DFT results

Formula; Space group; Functional; Result
Ba₃Al₂Si₄; C2/m; DFT-r2SCAN; "volume of the conventional unit cell 482.8 Å³; number of formula units Z 2; volume per atom 26.82 Å³"
CuAu-ordered Ga₂AsP; -; RPBE; "volume of the conventional unit cell 92.75 Å³; number of atoms in the cell 4"
HfBeZn; P6₃/mmc; DFT-r2SCAN; "volume of the conventional unit cell 88.74 Å³; number of formula units Z 2"
BiSF; P6₃mc; PBEsol+SOC; "volume of the conventional unit cell 127.5 Å³; number of formula units Z 2; volume per atom 21.25 Å³"
LiMgBO3; P-1; DFT-r2SCAN; volume of the conventional unit cell (Z = 2) 113.9 Å³
L21 MgNi₂Sb; -; DFT-PBEsol; "volume of the conventional unit cell 226.8 Å³; number of atoms in the cell 16; volume per atom 14.18 Å³"
Ru₂Rh₂Al₃Sn₂; Cmmm; DFT-r2SCAN; volume of the conventional unit cell (Z = 2) 279.0 Å³
NbSiCl₈; P1̄; r²SCAN+rVV10; volume of the conventional unit cell (20 atoms) 556.2 Å³
Co3AlCu2; Amm2; MACE-MPA-0 (machine-learned potential); "volume of the conventional unit cell 139.4 Å³; number of formula units Z 2"
TiTa7; P4/mmm; DFT-PBEsol; "volume of the conventional unit cell 140.1 Å³; number of atoms in the cell 8"
RuMo₂Se₄; P1̄; DFT-r2SCAN; "volume of the conventional unit cell 304.6 Å³; number of atoms in the cell 14"
Pd₈SbP₂; C2/m; DFT-PBEsol; "volume of the conventional unit cell 330.4 Å³; number of atoms in the cell 22"